Calculated properties

r²SCAN gives cubic Cu3AsSe4 (P-43m) a CIELAB lightness L* of 61, an a* of 5, a colour coordinate b* of -5 and a CIELAB chroma C* of 7. r²SCAN predicts that monoclinic LaMg3Ge2 (C2/m) has a CIELAB lightness L* of 77, an a* of 1, a colour coordinate b* of -4 and a CIELAB chroma C* of 4. r²SCAN gives tetragonal La2IrAu3Ge4 (P4mm) a CIELAB lightness L* of 75, an a* of -1, a colour coordinate b* of 3 and a CIELAB chroma C* of 3. r²SCAN gives Mg2Pd2Sn (P4/mbm) a CIELAB lightness L* of 88, an a* of 0.00, a colour coordinate b* of 5 and a CIELAB chroma C* of 5. r²SCAN gives CuAu-type NbIr a CIELAB lightness L* of 80, an a* of -2, a colour coordinate b* of -4 and a CIELAB chroma C* of 5. r²SCAN predicts that hexagonal Mo4ZnGeC2 (P-6m2) has a CIELAB lightness L* of 78, an a* of 0.00, a colour coordinate b* of 2 and a CIELAB chroma C* of 2. r²SCAN gives tetragonal Ti8IrPd3 (P4/mmm) a CIELAB lightness L* of 82, an a* of -2, a colour coordinate b* of 4 and a CIELAB chroma C* of 4. r²SCAN gives Sc4C2BiAs (P-6m2) a CIELAB lightness L* of 75, an a* of -5, a colour coordinate b* of 3 and a CIELAB chroma C* of 6. r²SCAN gives monoclinic Ba3Zn2Si2 (C2/m) a CIELAB lightness L* of 72, an a* of -2, a colour coordinate b* of 4 and a CIELAB chroma C* of 4. r²SCAN predicts that CrRh5Pt2 (I4/mmm) has a CIELAB lightness L* of 90, an a* of 1, a colour coordinate b* of 2 and a CIELAB chroma C* of 2. r²SCAN predicts that tetragonal AgZn5Ga2 (I4/mmm) has a CIELAB lightness L* of 94, an a* of 1, a colour coordinate b* of 0.00 and a CIELAB chroma C* of 1. r2SCAN+rVV10 gives monoclinic La2Co (C2/m) a CIELAB lightness L* of 81, an a* of -1, a colour coordinate b* of 0.00 and a CIELAB chroma C* of 1.